Simulation summary

1. Ag5SbS4 in Cmc21: MS2 (remark: it relaxed far from the starting structure) unit cell volume 812.0 Å³, number of atoms in the cell 40, volume per atom 20.30 Å³
2. YCuZn in P-6m2: r2SCAN meta-GGA conventional cell volume 57.60 Å³, number of atoms in the cell 3